Simulation summary

## VNbCB (P3m1)
AM05 results
cell volume: 40.94 Å³
number of atoms in the cell: 4

## FePd2Pt (P21/m)
DFT (r2SCAN) results
cell volume (8 atoms): 116.1 Å³

## ZrFePt4 (F-43m)
GAM results
cell volume: 412.9 Å³
number of formula units Z: 4
volume per atom: 17.20 Å³

## NbCrAlC (P-6m2)
DFT (r2SCAN) results
cell volume: 102.5 Å³
number of formula units Z: 2
volume per atom: 12.82 Å³

## Hf2CdC (Cmcm)
DFT (r2SCAN) results
cell volume: 272.8 Å³
number of atoms in the cell: 16

## WNb6 (C2/m)
DFT (PBEsol) results
cell volume: 240.1 Å³
number of formula units Z: 2
volume per atom: 17.15 Å³

## BaSmCu2O5 (P4/mmm)
DFT (r2SCAN) results
cell volume: 114.3 Å³
number of atoms in the cell: 9

## CdZn3Se4 (P-4m2)
SCAN+rVV10 results
cell volume: 190.5 Å³
number of atoms in the cell: 8

## VNi2 (Cmcm)
DFT (PBEsol) results
cell volume (Z = 4): 133.0 Å³
volume per atom: 11.08 Å³

## MgCdS2 (P3m1)
DFT (PBEsol) results
cell volume: 94.66 Å³
number of formula units Z: 1

## MgCo6Ga6 (P6/mmm)
DFT (r2SCAN) results
remark: doubtful
cell volume: 174.2 Å³
number of formula units Z: 1

## C24H15F6O8BiS8 (P-1)
HSE06+D3 results
cell volume: 717.6 Å³
number of formula units Z: 1

## gold(I) cyanide (R3m)
r2SCAN+D3(BJ) results
remark: doubtful: two programs disagree under rev-vdW-DF2
cell volume (hexagonal axes, Z = 3): 162.3 Å³

## CoAuAl2 (P4/mmm)
DFT (r2SCAN) results
cell volume (4 atoms): 54.88 Å³

## Ba2AgTaO6 (I4/mmm)
DFT (r2SCAN) results
cell volume: 285.4 Å³
number of formula units Z: 2
volume per atom: 14.27 Å³

## SrSn2Bi2As4 (P-3m1)
DFT (PBEsol) results
cell volume (Z = 1): 245.1 Å³

## CdGaPSe (R3m)
rMS-RPBEl results
cell volume (hexagonal axes): 295.2 Å³
number of atoms in the cell: 12

## PdNiSi2 (P21/m)
PET-OMat-S (machine-learned potential) results
cell volume: 109.2 Å³
number of atoms in the cell: 8
volume per atom: 13.64 Å³

## RbNiCrCl6 (P312)
r2SCAN+U+rVV10 results
cell volume: 240.4 Å³
number of formula units Z: 1

## BaLaSi4 (P2/m)
WC results
cell volume (6 atoms): 137.1 Å³

## Ba2AgO3 (Immm)
r2SCAN+rVV10 results
cell volume (Z = 2): 215.0 Å³

## Cu2SnSiH12 (P-1)
SevenNet-0 (machine-learned potential) results
cell volume: 137.3 Å³
number of formula units Z: 1

## YPd5Ag2Hg2 (Cmmm)
DFT (r2SCAN) results
cell volume: 350.0 Å³
number of formula units Z: 2

## Be26GeS27 (F-43m)
DFT (r2SCAN) results
cell volume: 3214 Å³
number of atoms in the cell: 216
volume per atom: 14.88 Å³